r2SCAN+rVV10 gives BeCuSe₂Tl (Cccm, No. 66) a magnetic moment of 0.00 μB per formula unit.

r²SCAN gives CaSc8SiS10 (P-1) a net magnetic moment of 0.00 μB per formula unit.

PBE gives Ag₂CoS₄Sn (I4̄2m, No. 121) (remark: another spin order may be lower) a net magnetic moment of 2.96 μB per formula unit.

r²SCAN gives InIrLuPt (F4̄3m, No. 216) a total magnetization of 0.00 μB per formula unit.

PBE+U gives FeGe₂O₈V₂ (P2₁/c, No. 14) a net moment of 0.00 μB/formula unit.

r²SCAN gives AsGeNb (P4/nmm, No. 129) a net magnetic moment of 0.00 μB/formula unit.

HSE06+D3 predicts that Ag₂GeSTe₂ (Cmc2₁, No. 36) has a magnetic moment of 0.00 μB/formula unit.

optB86b-vdW gives AgO₄Ru (I4̄, No. 82) a total spin moment of 0.54 μB per formula unit.

r²SCAN predicts that H₆LaNaRu (F4̄3m, No. 216) has a total magnetic moment of 0.00 μB per formula unit.

r²SCAN predicts that Li₄S₄Ti (I4̄, No. 82) has a total magnetic moment of 0.00 μB/formula unit.

PBE gives molybdenum hemicarbide (Mo₂C) (P3̄m1, No. 164) a net moment of 0.00 μB/formula unit.

r²SCAN gives MnO₉Sb₂Sr₃ (P6₃/mmc, No. 194) (remark: another spin order may be lower) a magnetic moment of 5.00 μB per formula unit.